Calculated properties

Q: What does r²SCAN give for Ga₂Pd₅ in #62?
A: The electronic density of states at the Fermi level N(EF) is 0.25 per eV per atom.